{"formula": "BaAg2Ga3", "sg": "P6/mmm", "xc": "r2SCAN", "volume of the unit cell (6 atoms) [Å³]": 128.7}
{"formula": "indium(I) sulfide (In2S)", "sg": "Pn-3m, no. 224", "xc": "PBEsol", "volume of the unit cell (6 atoms) [Å³]": 248.4}